First-principles data

Q: What does r²SCAN give for a V4Al3(100) slab (space group I4/mmm) (6.2 Å slab)?
A: The work function is 3.5 eV.

Task: estimate the r²SCAN result for a film with its surfaces parallel to the (101) planes of V5W4Ru (~9 Å slab cut parallel to {510} of the cubic parent structure, with Cr occupying the outermost V sites) (remark: doubtful).
Answer: work function 4.0 eV

Q: What does r²SCAN give for a Mg2Pd3Sn(10-10) slab (space group P-3m1) (top layer MgPd, then PdSn)?
A: The work function is 3.8 eV.

Q: What does r²SCAN give for a ScMnSi(100) slab (space group P4/nmm) (3.7 Å slab) (remark: doubtful)?
A: The work function is 3.4 eV.

Q: What does r²SCAN give for an Y5Mg4Pd(001) slab (space group P4/mmm) (top layer Y, then Pd)?
A: The work function is 3.0 eV.